First-principles data

According to hybrid DFT (HSE06), Y on Sn's site next to a vacancy of Sn in α-SnO (P4/nmm) has a binding energy (positive if they attract) (Y_Sn(+1) + v_Sn(-2) → Y_Sn–v_Sn(-1)) of 0.71 eV.

According to DFT (r2SCAN), SrIr2Ga3 (Cmcm) has a shear modulus of 51 GPa and a Young's modulus of 133 GPa.

At the DFT (r2SCAN) level, Zr5O2N5 (Cm, #8) shows an energy of formation of -2.27 eV per atom.

At the r2SCAN+rVV10 level, cadmium(0001) (P63/mmc) on top of yttrium platinum antimonide (110) (F-43m) (remark: this method failed a lab check: work of separation) shows a work of separation of 1.24 J/m².